DFT results

With r2SCAN, we obtain for Zr2Ti2C3 (C2/m, no. 12) a r2SCAN electron-phonon resistivity at 300 K in the lowest-resistivity direction, including any SOC correction of 15.57 μΩ·cm.